DFT results

Crystal & Symmetry & Method & Mean linear thermal expansion (100 K) [ppm/K] & Mean linear thermal expansion (200 K) [ppm/K] & Mean linear thermal expansion (300 K) [ppm/K] & Mean linear thermal expansion (400 K) [ppm/K] & Mean linear thermal expansion (500 K) [ppm/K] & Mean linear thermal expansion (700 K) [ppm/K] \\
\hline
cubic Sc₄C₃ & #220 & r²SCAN & 4.2 & 7.5 & 8.9 & 9.5 & 9.9 & 10.2 \\